DFT results

crystal & space group & theory & nearest-neighbour Ta–Ta distance [Å] & shortest Hf–Ta distance [Å] \\
\hline
HfTa5 & Cmmm & r2SCAN & 2.82 & 2.93 \\